{"compound": "WO3", "space_group": "Pbcn, No. 60", "method": "HSE06", "unit cell volume [Å³]": 441.3, "number of atoms in the cell": 32}
{"compound": "RbLiZnS2", "space_group": "C2/c, No. 15", "method": "PET-OMat-S (machine-learned potential)", "unit cell volume (Z = 4) [Å³]": 458.0}
{"compound": "Sc6Pt5Ga", "space_group": "Cmmm, No. 65", "method": "r2SCAN", "unit cell volume [Å³]": 430.3, "number of atoms in the cell": 24}
{"compound": "Y2ScInN4", "space_group": "R3m, No. 160", "method": "PBE", "unit cell volume (hexagonal axes) [Å³]": 323.7, "number of atoms in the cell": 24}
{"compound": "CsKLi2Cl4", "space_group": "Cmmm, No. 65", "method": "PBEsol", "unit cell volume [Å³]": 458.9, "number of formula units Z": 2}
{"compound": "NbTa5", "space_group": "Cmmm, No. 65", "method": "HSE06", "unit cell volume [Å³]": 216.8, "number of formula units Z": 2}
{"compound": "AlB4NP4", "space_group": "R3m, No. 160", "method": "SCAN+rVV10", "unit cell volume (hexagonal axes, Z = 3) [Å³]": 355.5, "volume per atom [Å³]": 11.85}
{"compound": "Li4Ba3Sb4", "space_group": "Immm", "method": "r2SCAN+rVV10", "unit cell volume [Å³]": 628.8, "number of atoms in the cell": 22}
{"compound": "RuB2-type OsB2", "method": "optB88-vdW", "unit cell volume [Å³]": 55.92, "number of atoms in the cell": 6}
{"compound": "NbSe2", "space_group": "P42/mnm", "method": "HSE06", "unit cell volume (6 atoms) [Å³]": 138.4}
{"compound": "KI", "space_group": "Cmcm", "method": "PBE", "unit cell volume [Å³]": 354.2, "number of atoms in the cell": 8}
{"compound": "In5GaN6", "space_group": "P31m, No. 157", "method": "GFN1-xTB (tight binding)", "unit cell volume (Z = 1) [Å³]": 198.2}
{"compound": "AgBiNCl", "space_group": "R3m, No. 160", "method": "rev-vdW-DF2", "unit cell volume (hexagonal axes) [Å³]": 234.4, "number of formula units Z": 3}
{"compound": "La4Si2O7S3", "space_group": "I41/amd", "method": "r2SCAN", "unit cell volume [Å³]": 2135, "number of formula units Z": 8, "volume per atom [Å³]": 16.68}
{"compound": "tetragonal CsAuI3 perovskite", "space_group": "I4/mmm, No. 139", "method": "revPBE", "unit cell volume (Z = 4) [Å³]": 1035}
{"compound": "HfSeTe", "space_group": "P3m1", "method": "rev-vdW-DF2", "unit cell volume (Z = 1) [Å³]": 84.30}
{"compound": "Ti4SnSb", "space_group": "P-6m2", "method": "r2SCAN", "unit cell volume (6 atoms) [Å³]": 109.2}
{"compound": "Pt2I3Cl", "space_group": "P2_1, No. 4", "method": "r2SCAN", "unit cell volume [Å³]": 397.0, "number of atoms in the cell": 12}
{"compound": "Y2AlGaN4", "space_group": "C2/m, No. 12", "method": "r2SCAN", "unit cell volume [Å³]": 187.0, "number of formula units Z": 2}
{"compound": "IrZn2Sb", "space_group": "P21", "method": "r2SCAN+rVV10", "unit cell volume [Å³]": 1094, "number of formula units Z": 16}
{"compound": "CdZn3SeTe2S", "space_group": "Pm, No. 6", "method": "PET-MAD-S 1.6 (machine-learned potential)", "unit cell volume [Å³]": 209.7, "number of formula units Z": 1}
{"compound": "ZrGeO4", "space_group": "Cmmm, No. 65", "method": "PET-OMat-S (machine-learned potential)", "unit cell volume (12 atoms) [Å³]": 137.6}
{"compound": "Sc4As3S", "space_group": "Cmmm", "method": "r2SCAN", "unit cell volume (16 atoms) [Å³]": 317.1, "volume per atom [Å³]": 19.82}
{"compound": "Cu2MoSe4", "space_group": "I-42m, No. 121", "method": "r2SCAN+rVV10", "unit cell volume (Z = 2) [Å³]": 326.1}
{"compound": "CrSI", "space_group": "Pmmn", "method": "r2SCAN+rVV10", "unit cell volume [Å³]": 153.7, "number of formula units Z": 2, "volume per atom [Å³]": 25.61}
{"compound": "cubic ZrO2", "space_group": "Fm-3m, No. 225", "method": "SevenNet-0 (machine-learned potential)", "unit cell volume [Å³]": 136.5, "number of atoms in the cell": 12}
{"compound": "TiTa2NiSi4", "space_group": "Pm", "method": "HSE06", "unit cell volume [Å³]": 116.0, "number of atoms in the cell": 8}
{"compound": "ErMnBC", "space_group": "P4_1, No. 76", "method": "PBE", "unit cell volume (Z = 4) [Å³]": 209.0, "volume per atom [Å³]": 13.06}
{"compound": "Ge4SOTe2", "space_group": "Fmm2, No. 42", "method": "PET-MAD-S 1.6 (machine-learned potential)", "unit cell volume [Å³]": 856.9, "number of formula units Z": 4}
{"compound": "Ta3Sb", "space_group": "Pm-3n, No. 223", "method": "r2SCAN+rVV10", "unit cell volume [Å³]": 145.0, "number of atoms in the cell": 8}
{"compound": "Cs2B12I12", "space_group": "R-3", "method": "r2SCAN", "unit cell volume (hexagonal axes, 156 atoms) [Å³]": 5025}
{"compound": "HfCuSn", "space_group": "P-6m2, No. 187", "method": "optB88-vdW", "unit cell volume (Z = 2) [Å³]": 112.1, "volume per atom [Å³]": 18.69}